{"formula": "LaPtGe", "sg": "I4₁md", "xc": "r2SCAN+rVV10", "magnetic moment [μB/formula unit]": 0.00}
{"formula": "LuMoO₄", "sg": "P-1", "xc": "r2SCAN+rVV10", "magnetic moment [μB/formula unit]": 0.00}
{"formula": "Co₅Cu₄", "sg": "I4/mmm", "xc": "DFT-r2SCAN", "remark": "another spin order may be lower", "magnetic moment [μB/formula unit]": 9.35}
{"formula": "CaCe₂RhPt₂Pb₃", "sg": "Amm2", "xc": "DFT-r2SCAN", "magnetic moment [μB/formula unit]": 0.00}
{"formula": "Co₂NiCuBe₃", "sg": "I4mm", "xc": "DFT-r2SCAN", "magnetic moment [μB/formula unit]": 3.32}
{"formula": "Sn3Ta4O13", "sg": "R3m", "xc": "DFT-r2SCAN", "magnetic moment [μB/formula unit]": 0.00}
{"formula": "Ca₂MnO₃", "sg": "Immm", "xc": "DFT-PBEsol", "remark": "other calculations of this phase find no net moment", "magnetic moment [μB/formula unit]": 3.08}
{"formula": "Rb₂CoF₅", "sg": "C2/m", "xc": "PBE+U", "magnetic moment [μB/formula unit]": 0.00}
{"formula": "LaP₃O₉", "sg": "C222₁", "xc": "DFT-r2SCAN", "magnetic moment [μB/formula unit]": 0.00}
{"formula": "Cu₂Mn₂AsBi", "sg": "P4mm", "xc": "DFT-PBEsol", "remark": "another spin order may be lower", "magnetic moment [μB/formula unit]": 7.84}
{"formula": "AgCrZrS₄", "sg": "Imma", "xc": "r2SCANh", "magnetic moment [μB/formula unit]": 0.00}
{"formula": "AuTi₂S₄", "sg": "Fd-3m", "xc": "DFT-r2SCAN", "magnetic moment [μB/formula unit]": 0.89}
{"formula": "NaFeTi₃O₈", "sg": "Cm", "xc": "r2SCAN+U", "magnetic moment [μB/formula unit]": 0.00}
{"formula": "Sr₂Pt", "sg": "R-3m", "xc": "DFT-r2SCAN", "magnetic moment [μB/formula unit]": 0.00}
{"formula": "Mg₃Mn₁₈Sn₇", "sg": "R3", "xc": "DFT-PBE", "remark": "another spin order may be lower", "magnetic moment [μB/formula unit]": 21.06}
{"formula": "NaTlFe₂I₈", "sg": "C2/m", "xc": "r2SCAN+U+rVV10", "magnetic moment [μB/formula unit]": 0.00}